- cubic SrCaPtCu in F-43m: HISS+SOC cell volume 385.6 Å³, number of atoms in the cell 16
- zinc-blende SiGe: RPBE cell volume 183.5 Å³, number of atoms in the cell 8
- orthorhombic UZrO5 in Cmcm: r2SCAN+rVV10 conventional cell volume 392.6 Å³, number of formula units Z 4, volume per atom 14.02 Å³
- Ge2TeS6 in P1: r2SCAN+rVV10 unit cell volume 254.2 Å³, number of formula units Z 1
- Mn2CdGe in I4mm: HSE (remark: doubtful: the cells may be in different spin or electronic states, so their differences needn't come from the stated change) conventional cell volume (8 atoms) 118.2 Å³
- trigonal SrBi2O6 in P-31m: GGA-PBEsol unit cell volume (9 atoms) 144.1 Å³
- orthorhombic ZrTaSi4 in Amm2: GGA-PBEsol unit cell volume 185.7 Å³, number of formula units Z 2
- hexagonal MoRu3Co2 in P-6m2: HSE (remark: doubtful) unit-cell volume (Z = 1) 82.14 Å³
- trigonal BiAuSe in P3m1: r2SCAN+rVV10 volume of the conventional unit cell (3 atoms) 72.27 Å³, volume per atom 24.09 Å³
- monoclinic Ir8Ni3 in C2/m: r²SCAN unit cell volume (22 atoms) 294.0 Å³
- cubic perovskite lead metastannate: AM05 cell volume V 69.60 Å³, number of atoms in the cell 5
- Sb4As2Te3 in P-3m1: r2SCAN+rVV10 unit cell volume 264.3 Å³, number of atoms in the cell 9